Computed values

compound	symmetry	method	volume of the unit cell [Å³]	number of formula units Z
HfTiN2	P-6m2	DFT (LDA)	40.60	1